{"formula": "ScSF", "sg": "Pmmn", "xc": "G0W0+BSE", "electron–hole binding energy of the lowest direct excitonic state [eV]": 0.663, "real part of the complex refractive index at 589 nm with excitonic effects": 2.207}
{"formula": "BaRuSbO₆", "sg": "P312", "xc": "HSE06+BSE", "electron–hole binding energy of the lowest direct excitonic state [eV]": 0.951}
{"formula": "BaPb₂F₆", "sg": "Immm", "case": "pressure: 7.5 GPa", "xc": "HSE06+BSE", "electron–hole binding energy of the lowest direct excitonic state [eV]": 1.000, "lowest optically allowed excitonic transition energy [eV]": 5.232, "real part of the complex refractive index at 589 nm with excitonic effects": 1.907}
{"formula": "Li₂PbF₆", "sg": "P3̄1m", "xc": "HSE06+BSE", "electron–hole binding energy of the lowest direct excitonic state [eV]": 2.171, "lowest optically allowed excitonic transition energy [eV]": 3.392, "real part of the complex refractive index at 589 nm with excitonic effects": 1.684}
{"formula": "C3H12InN", "sg": "R3m", "xc": "HSE06+BSE", "electron–hole binding energy of the lowest direct excitonic state [eV]": 1.901, "lowest optically allowed excitonic transition energy [eV]": 4.304, "real part of the complex refractive index at 589 nm with excitonic effects": 1.751}
{"formula": "C₃H₁₂GaN", "sg": "R3m", "xc": "HSE06+BSE", "electron–hole binding energy of the lowest direct excitonic state [eV]": 2.109, "lowest optically allowed excitonic transition energy [eV]": 4.866, "real part of the complex refractive index at 589 nm with excitonic effects": 1.732}
{"formula": "NaLi₂SeCl", "sg": "I4mm", "xc": "HSE06+BSE", "electron–hole binding energy of the lowest direct excitonic state [eV]": 0.709, "lowest optically allowed excitonic transition energy [eV]": 2.960, "real part of the complex refractive index at 589 nm with excitonic effects": 2.037}
{"formula": "SrScF5", "sg": "Immm", "xc": "HSE06+BSE", "electron–hole binding energy of the lowest direct excitonic state [eV]": 3.059, "lowest optically allowed excitonic transition energy [eV]": 6.713, "real part of the complex refractive index at 589 nm with excitonic effects": 1.490}